Q: What does DFT (r2SCAN) give for C40 NbSi2 [P6222]?
A: The intrinsic London penetration depth from r²SCAN, with any correction for spin-orbit coupling is 66 nm, the ξ$_{0}$ (clean limit, r2SCAN + any SOC correction) is 2106 nm, the λ⟨ω²⟩ (r2SCAN, with any SOC correction) is 365 meV² and the logarithmic average phonon frequency ω$_{log}$ is 28.5 meV.